DFT results

compound, symmetry, method, result
Hf3PtS8, P-3m1, rev-vdW-DF2, volume of the conventional unit cell (12 atoms) 253.7 Å³
HfTa₃Pd₂Si₄, Cm, HSE06, volume of the conventional unit cell 306.1 Å³; number of atoms in the cell 20